r²SCAN run on AlCaSr in Cmcm, orthorhombic finished: ε′(633 nm) = -6.5, Im(ε) at 633 nm = 9.6